formula; symmetry; case; functional; result
HfCl3; P6_3/mcm, hexagonal; -; r²SCAN+rVV10; dNN(Hf–Cl) 2.52 Å
Heusler HfNi2Al; -; -; WC; "density of states within about 0.2 eV of the Fermi energy 0.709 states/eV per atom; ⟨vF⟩ 3.827 10⁵ m/s"
K3Rh(C2O4)2Cl2·4H2O; C2/m; -; r2SCAN; enthalpy of formation -1.31 eV per atom
CaMg2Sb2 (0001) (P-3m1) grown on SrMg2Bi2 (0001) (P-3m1), fit 2; -; -; r²SCAN+rVV10; "interface separation energy 1.28 J/m²; minimum interfacial distance 2.88 Å; interface dipole potential step ΔV 0.0734 eV"
CuPd(110) on MgO(110) (rock salt structure); -; -; r²SCAN+rVV10 with HSE06 band edges; φBn 3.45 eV
HgSbP; P3m1; at 300 K; r²SCAN+rVV10; "κ_lat 1.4 W/(m·K); lattice thermal conductivity κ_pure of isotopically pure material 1.4 W/(m·K); lattice thermal conductivity of a polycrystal with 100 nm grains 1.3 W/(m·K); lattice thermal diffusivity αL 0.86 mm²/s; constant-volume heat capacity 1.67 MJ/(m³ K); heat-capacity-weighted anharmonic linewidth (% of frequency) 3.2"
Mo3PN4; R3m, rhombohedral; -; r²SCAN+rVV10; "formation energy with respect to competing phases 23 meV atom⁻¹; crystal binding energy relative to isolated atoms 5.70 eV per atom; density of states at the Fermi energy 0.28 per eV per atom"
La3Zn2Al; P4/mmm; -; r2SCAN; bulk modulus B 48 GPa